evGW@r²SCAN run on As2H2K3RbZn2 in Pm finished: theoretical smallest direct gap = 3.371 eV
r²SCAN with HSE06 band edges run on Mg3O4Zn in P-43m, Cl incorporated on the O sublattice, in the growth that favours it most (remark: further charges may be stable) finished: E_f(q = +1, EF = E_VBM) = -1.81 eV, E_f(q = 0, EF = E_VBM) = 2.52 eV
r²SCAN run on Cu8NbV3 in C2/m finished: electronic density of states near the Fermi level (within about 0.4 eV) = 0.689 states/eV per atom, energy relative to the composition-weighted average of NbCu2 and VCu2 in their Immm forms = 1.442 meV per atom
PET-OMat-S (machine-learned potential) run on Al6As5GaP2 in R3m finished: B0 = 70 GPa
r²SCAN run on CaOSb2Ti2 in P4/mmm finished: number of electrons in occupied 2p states per O atom = 4.9, occupied O 2p band centre relative to EF = -6.34 eV
r²SCAN run on Ca8GaGe2 in C2/m finished: gallium site moment = -0.17 μB
PET-OMat-S (machine-learned potential) run on AsHgSbSn in R3m (remark: without LO-TO splitting) finished: highest phonon wavenumber at q = 0 (without LO–TO splitting) = 203 cm-1
r²SCAN run on CsRb14Tl27 in P-62m finished: density of states at the Fermi level with spin-orbit coupling = 0.41 per eV per atom
r²SCAN with spin–orbit coupling run on LiOH·H2O in C2/m finished: SOC-induced valence-band spin splitting = 0.00 meV, spin-splitting parameter α of the valence band = 0.00 eV Å, CB spin splitting = 0.00 meV, conduction-band spin-splitting constant α = 0.00 eV Å
r²SCAN run on As4K4Mg3Zn in P-42m finished: ΔHf = -0.8 eV per atom
GGA-PBEsol run on Co3Rh5 in P4/mmm finished: electronic density of states near the Fermi level (within about 0.2 eV) = 1.523 states/eV per atom, DOS spin polarization near EF = 1.18 %, maximum site-projected spin moment = 1.384 μB, orbital moment m_orb of the most strongly magnetic element = 0.067 μB
r²SCAN run on MoW7 in R-3m finished: C11 = 516 GPa, C12 = 208 GPa, C13 = 219 GPa, C33 = 507 GPa, C44 = 164 GPa, C14 = 15.6 GPa